NaLuS2 (R-3m), interstitial Na by DD-RSH-CAM => transition level above valence band (+1/0) 3.96 eV, transition level below conduction band (+1/0) 0.05 eV
La6Sb3As2Se (C2/m, monoclinic) by r²SCAN+rVV10 => states at Fermi level with spin-orbit coupling 0.22 per eV per atom
Co(SO4)2 (C2/m, monoclinic), 300 K by r²SCAN+U+rVV10 => isochoric heat capacity 2.15 MJ/(m³ K)
TaW4Co4 (I4/mmm, tetragonal) by DFT-r2SCAN => theoretical band gap 0.0 eV
ordered Mg0.25Zn0.75S0.5Te0.5 (R3m, rhombohedral) by DFT-HSE06 => theoretical band gap 1.4 eV
Ga2AlN2P (P63mc, hexagonal), uniaxially strained by -3% along [1-100] by rev-vdW-DF2 => volume 14 Å³ per atom
Ba2ZrFeO6 (Fm-3m, cubic) by SCAN (remark: doubtful) => formation energy -2.9 eV per atom
MgTi3Cu4 (R-3m, rhombohedral) by AM05 => density of states within about 0.2 eV of the Fermi level 1.006 states/eV per atom, spin polarisation near the Fermi level -0.14 %, largest spin moment on one atom 0.588 μB